DFT results

Crystal & Symmetry & Functional & Formation energy from the elements [eV/atom] \\
\hline
copper(I) fluoride (CuF) & Fm-3m & r2SCAN & -0.95 \\
H6InGaN2F6 & Cm & SevenNet-l3i5 (machine-learned potential) & -1.56 \\